Computed values

DFT (r2SCAN) gives the (010) NbSn2 surface (Fddd) (a half-occupied layer of Nb2Sn2 termination above Sn) an outward relaxation of surface Nb atoms relative to the slab center of -0.14 Å and an outward relaxation of surface Sn atoms relative to the slab center of 0.13 Å. DFT (r2SCAN) gives the (110) strontium boride surface (Pm-3m) (a half-occupied layer of SrB2 termination above 2 B) an outward relaxation of surface Sr atoms relative to the slab center of -0.22 Å and an outward relaxation of surface B atoms relative to the slab center of -0.26 Å. r2SCAN+rVV10 predicts that the (10-12) BaSrAg2P2 surface (P-3m1) (P termination above Ag) has an outward relaxation of surface P atoms relative to the slab center of -0.23 Å. DFT (r2SCAN) predicts that the (10-12) SrZn2P2 surface (P-3m1) (P termination above Zn) has an outward relaxation of surface P atoms relative to the slab center of -0.03 Å. r2SCAN+U predicts that the (10-10) MgZnCoF6 surface (P-31c) (ZnCoF4 termination above Mg2F4) has an outward relaxation of surface F atoms relative to the slab center of 0.05 Å, an outward relaxation of surface Zn atoms relative to the slab center of -0.15 Å and an outward relaxation of surface Co atoms relative to the slab center of -0.10 Å. DFT (r2SCAN) gives the (001) NbPSe surface (Immm) (Se termination above Nb) an outward relaxation of surface Se atoms relative to the slab center of -0.12 Å. DFT (r2SCAN) gives the (110) TaRuAs surface (F-43m) (TaRuAs termination above TaRuAs) an outward relaxation of surface Ta atoms relative to the slab center of -0.08 Å, an outward relaxation of surface Ru atoms relative to the slab center of -0.07 Å and an outward relaxation of surface As atoms relative to the slab center of 0.07 Å. r2SCAN+rVV10 gives the (0001) Fe2Ga2S5 surface (P63/mmc) (S termination above Ga) an outward relaxation of surface S atoms relative to the slab center of 0.02 Å. DFT (r2SCAN) predicts that the (10-12) BiRhGeO6 surface (P-31c) (2 O termination above 2 O and RhGe) has an outward relaxation of surface O atoms relative to the slab center of -0.10 Å. r2SCAN+U gives the (101) GdTi2O5 surface (Pbam) (Ti termination above GdO2, pattern: 1 of 2 that end so) an outward relaxation of surface Ti atoms relative to the slab center of -0.31 Å. DFT (r2SCAN) predicts that the (110) iron diboride surface (Pnma) (B termination above FeB) has an outward relaxation of surface B atoms relative to the slab center of -1.13 Å. DFT (r2SCAN) gives the (100) CaTe2O5 surface (P21/c) (O termination above Te) an outward relaxation of surface O atoms relative to the slab center of -0.16 Å. DFT (r2SCAN) gives the (10-110) surface of Ti5C4N (R-3m) (ending in Ti5C4N over Ti5C4N) an outward relaxation of surface C atoms relative to the slab center of 0.03 Å and an outward relaxation of surface N atoms relative to the slab center of -0.06 Å. DFT (r2SCAN) gives the (111) B2 LiHg surface (a half-occupied layer of Hg termination above Li) an outward relaxation of surface Hg atoms relative to the slab center of -0.30 Å. DFT (r2SCAN) gives the (10-10) C14 SrMg2 surface (P63/mmc) (Sr2Mg termination above 2 Mg) an outward relaxation of surface Mg atoms relative to the slab center of -0.08 Å and an outward relaxation of surface Sr atoms relative to the slab center of 0.01 Å. DFT (r2SCAN) predicts that the (103) Hf2Zn surface (I4/mmm) (Hf2Zn termination above Hf2Zn) has an outward relaxation of surface Hf atoms relative to the slab center of -0.06 Å and an outward relaxation of surface Zn atoms relative to the slab center of 0.01 Å. DFT (r2SCAN) gives the (001) Ti5O9 surface (P-1) (O termination above Ti2O and O) an outward relaxation of surface O atoms relative to the slab center of -0.20 Å. r2SCAN+U gives the (010) double perovskite Y2CoRuO6 surface (2 O termination above Y) an outward relaxation of surface O atoms relative to the slab center of -0.21 Å.